First-principles data

[r²SCAN+rVV10] tetragonal SnSe [I4/m]: energy above the hull (EAH) = 121 meV per atom, cohesive energy (E_coh) = 3.44 eV atom⁻¹, mass density = 5.05 g/cc, SOC-corrected formation energy = -0.349 eV atom⁻¹ [observed: SnSe (Pnma): cohesive energy = 619 kJ/mol (heats of formation), density = 6.179 g/cm³, formation enthalpy = -94.1 kJ/mol, or -0.488 eV/atom (298 K)]
[r2SCAN meta-GGA] hexagonal Eu5(PO4)3Cl [P6_3/m]: energy above the hull (EAH) = 0.0 meV per atom, cohesive energy (E_coh) = 5.78 eV atom⁻¹, mass density = 5.95 g/cc
[r2SCAN meta-GGA] tetragonal CsNa2BN2 [I4/mmm]: energy above the hull (EAH) = 0.0 meV per atom, cohesive energy (E_coh) = 3.74 eV atom⁻¹, mass density = 3.63 g/cc
[r2SCAN meta-GGA] ScTaCo2Bi2 [Pmn21]: energy above the hull (EAH) = 130 meV per atom, cohesive energy (E_coh) = 4.56 eV atom⁻¹, mass density = 11.13 g/cc, SOC-corrected formation energy = -0.175 eV atom⁻¹